Task: estimate the r2SCAN+rVV10 result for W (110) [Pm-3n] on top of As2Se3 (010) [P2_1/c].
Answer: minimum distance across the interface d_min 2.47 angstrom and interfacial dipole energy 0.21 eV

Q: What does r2SCAN+rVV10 give for Cmcm TaB(010) on Cmc21 ZrGeTe4(010)?
A: The minimum distance across the interface d_min is 2.55 angstrom and the interfacial dipole energy is -0.480 eV.

Q: What does r2SCAN+rVV10 give for Au (100) [Fm-3m] on top of Pb2ZrTiO6 (110) [I4mm] [perovskite (100)]?
A: The minimum distance across the interface d_min is 2.45 angstrom and the interfacial dipole energy is 1.42 eV.

Q: What does r2SCAN+rVV10 give for Al (111) [Fm-3m] on top of SrCaSn (001) [Pnma]?
A: The minimum distance across the interface d_min is 2.88 angstrom and the interfacial dipole energy is 1.57 eV.

Task: estimate the r2SCAN+rVV10 result for ZrTe (11-20) [P-6m2] on top of Te (10-10) [P3_121].
Answer: minimum distance across the interface d_min 2.78 angstrom and interfacial dipole energy -1.05 eV

Task: estimate the r2SCAN+rVV10 result for TiSb2 (112) [I4/mcm] on top of BaNiO3 (10-10) [P6_3/mmc].
Answer: minimum distance across the interface d_min 1.79 angstrom and interfacial dipole energy 1.38 eV

Task: estimate the r2SCAN+rVV10 result for CrB (010) [Cmcm] on top of InGaP2 (100) [P-4m2] [zincblende (110)].
Answer: minimum distance across the interface d_min 2.15 angstrom and interfacial dipole energy -0.249 eV

Q: What does r2SCAN+rVV10 give for TaSb2 (001) [C2/m] on top of ZnSe (100) [F-43m]?
A: The minimum distance across the interface d_min is 2.60 angstrom and the interfacial dipole energy is -0.45 eV.

Task: estimate the r2SCAN+rVV10 result for R-3m B(10-11) on Cmc21 Al4CO4(110).
Answer: minimum distance across the interface d_min 1.42 angstrom

Task: estimate the r2SCAN+rVV10 result for Ag (100) [Fm-3m] on top of CuAlO2 (10-10) [P6_3/mmc].
Answer: minimum distance across the interface d_min 2.48 angstrom and interfacial dipole energy 0.476 eV

Task: estimate the r2SCAN+rVV10 result for Zn3P2 (001) [P4_2/nmc] on top of InP (100) [F-43m].
Answer: minimum distance across the interface d_min 2.17 angstrom

Task: estimate the r2SCAN+rVV10 result for Cu3Sn (001) [Pmmn] on top of TeO3 (11-20) [R-3c].
Answer: minimum distance across the interface d_min 1.94 angstrom and interfacial dipole energy -2.12 eV

Q: What does r2SCAN+rVV10 give for Fd-3m ZnGa2O4(100) on F-43m ZnTe(100), fit 2?
A: The minimum distance across the interface d_min is 1.98 angstrom and the interfacial dipole energy is 0.899 eV.

Task: estimate the r2SCAN+rVV10 result for TiIr3 (110) [Pm-3m] on top of MgAl2O4 (110) [Fd-3m].
Answer: minimum distance across the interface d_min 1.85 angstrom and interfacial dipole energy 0.00 eV

Task: estimate the r2SCAN+rVV10 result for SiO2 (110) [I-42d] on top of Bi2O2Te (101) [I4/mmm].
Answer: minimum distance across the interface d_min 1.61 angstrom

Task: estimate the r2SCAN+rVV10 result for TiN (100) [Fm-3m] on top of Bi2OS2 (001) [P4/nmm].
Answer: minimum distance across the interface d_min 2.33 angstrom and interfacial dipole energy -1.35 eV